DFT results

HfPtSi (space group Pnma, No. 62) by SevenNet-l3i5 (machine-learned potential) => unit-cell volume 195.4 Å³, number of formula units Z 4, volume per atom 16.29 Å³
W3MoO12 (space group P4/mmm) by PET-OMAD-S (machine-learned potential) => unit-cell volume 219.9 Å³, number of formula units Z 1, volume per atom 13.75 Å³
Cr₅ReB₃ (space group Ima2, No. 46) by r²SCAN => unit-cell volume (Z = 4) 348.1 Å³
La₈CoSn₂ (space group C2/m, No. 12) by r²SCAN => unit-cell volume (22 atoms) 682.2 Å³
Sc₅Sb₄S (space group Immm, No. 71) by PET-MAD-S 1.6 (machine-learned potential) => unit-cell volume 480.3 Å³, number of atoms in the cell 20, volume per atom 24.02 Å³
Mg₂ZrTiO₆ (space group P4/mmm, No. 123) by r²SCAN => unit-cell volume (10 atoms) 124.2 Å³, volume per atom 12.42 Å³
rhombohedral KNbO₃ by r²SCAN+D3(BJ) => unit-cell volume (hexagonal axes) 192.9 Å³, number of formula units Z 3, volume per atom 12.86 Å³
NaBiS₂ (space group Pmmn, No. 59) by PBEsol => unit-cell volume 186.5 Å³, number of formula units Z 2
ZrTiFeAl₃ (space group R3m, No. 160) by PBEsol => unit-cell volume (hexagonal axes, 18 atoms) 279.4 Å³
Ru₃Si (space group Fm3̄m, No. 225) by SevenNet-l3i5 (machine-learned potential) => unit-cell volume 217.1 Å³, number of atoms in the cell 16, volume per atom 13.57 Å³
La₂AgInSb₄ (space group P4̄m2, No. 115) by PBE => unit-cell volume (Z = 1) 225.1 Å³, volume per atom 28.14 Å³
SrCa3Au4Sb4 (space group Fmm2) by HSE06 => unit-cell volume 1299 Å³, number of formula units Z 4
rock-salt YS (space group Fm3̄m, No. 225) by r²SCAN+rVV10 => unit-cell volume 167.4 Å³, number of formula units Z 4
CdIn₂SiAs₄ (space group I4̄2m, No. 121) by HSE06 => unit-cell volume (16 atoms) 418.5 Å³, volume per atom 26.16 Å³
Si3Ge (space group Cc) by GFN1-xTB (tight binding) => unit-cell volume (16 atoms) 332.2 Å³
4H-SiC by RPBE+D3 => unit-cell volume 83.44 Å³, number of atoms in the cell 8
In₂Ti₄N₅ (space group P3̄m1, No. 164) by r²SCAN => unit-cell volume (11 atoms) 136.8 Å³
MnOsGe (space group C2/m, No. 12) by r²SCAN => unit-cell volume (12 atoms) 168.5 Å³
Sc₂RuNi (space group Fm3̄m, No. 225) by MS2 => unit-cell volume 254.4 Å³, number of formula units Z 4
BaYTe2 (space group P4/mmm) by r²SCAN => unit-cell volume (Z = 1) 143.5 Å³
ordered CdS₀.₆Se₀.₄ (space group R3m, No. 160) by PBEsol => unit-cell volume (hexagonal axes, 30 atoms) 780.6 Å³
Ag₃SI (space group R3, No. 146) by r²SCAN+rVV10 => unit-cell volume (hexagonal axes, Z = 3) 344.8 Å³
Mn₃GeO₈ (space group Pmmm, No. 47) by HSE06 => unit-cell volume 109.8 Å³, number of formula units Z 1, volume per atom 9.150 Å³
Cd₃ZnS₄ (space group P4̄3m, No. 215) by LDA => unit-cell volume 178.3 Å³, number of formula units Z 1